Computed values

monoclinic Ag₇S₂F₂ (C2/m, No. 12) was studied in r2SCAN, where its mean Bader charge (Ag) equals 0.41 e, its mean Bader charge (S) equals -0.66 e and its mean Bader charge (F) equals -0.77 e.
LaIrSbO (P4/nmm) was studied in r2SCAN, where its mean Bader charge (La) equals 1.98 e, its mean Bader charge (Ir) equals -0.75 e, its mean Bader charge (Sb) equals 0.14 e and its mean Bader charge (O) equals -1.36 e.
CH3NH3SnI3 (Pm) was studied in r2SCAN+rVV10, where its mean Bader charge (N) equals -1.11 e, its mean Bader charge (H) equals 0.27 e, its mean Bader charge (Sn) equals 0.96 e, its mean Bader charge (C) equals 0.24 e and its mean Bader charge (I) equals -0.58 e.
Within r2SCAN, tetragonal TbCo₂Si₂ (I4/mmm, No. 139) is found to have a mean Bader charge (Tb) of 1.60 e, a mean Bader charge (Co) of -0.63 e and a mean Bader charge (Si) of -0.17 e.
orthorhombic Na₂Li₃CoO₄ (Pnnm, No. 58) was studied in r2SCAN+U, where its mean Bader charge (Na) equals 0.86 e, its mean Bader charge (Li) equals 0.88 e, its mean Bader charge (Co) equals 1.49 e and its mean Bader charge (O) equals -1.46 e.
Within r2SCAN, Na6HgF12 (R-3) is found to have a mean Bader charge (Na) of 0.91 e, a mean Bader charge (Hg) of 1.79 e and a mean Bader charge (F) of -0.60 e.
Zr4Cr4Si7 (I4/mmm) was studied in r2SCAN, where its mean Bader charge (Zr) equals 1.43 e, its mean Bader charge (Cr) equals 0.41 e and its mean Bader charge (Si) equals -1.05 e.
orthorhombic Sc₃RhCu (Cmcm, No. 63) was studied in r2SCAN, where its mean Bader charge (Sc) equals 1.28 e, its mean Bader charge (Rh) equals -2.37 e and its mean Bader charge (Cu) equals -1.48 e.
rhombohedral Rb₂Sn(OH)₆ (R3̄, No. 148) was studied in r2SCAN, where its mean Bader charge (Rb) equals 0.87 e, its mean Bader charge (Sn) equals 2.58 e, its mean Bader charge (O) equals -1.30 e and its mean Bader charge (H) equals 0.58 e.
MoZn7 (Fm-3m) was studied in r2SCAN, where its mean Bader charge (Mo) equals 0.15 e and its mean Bader charge (Zn) equals -0.02 e.
Within r2SCAN+rVV10, C10H20N4O3 (P-1) is found to have a mean Bader charge (C) of 0.55 e, a mean Bader charge (H) of 0.11 e, a mean Bader charge (O) of -1.09 e and a mean Bader charge (N) of -1.11 e.
Within r2SCAN+U+rVV10, tetragonal Tl₂CuBr₄ (P4/mmm, No. 123) is found to have a mean Bader charge (Tl) of 0.70 e, a mean Bader charge (Cu) of 0.76 e and a mean Bader charge (Br) of -0.54 e.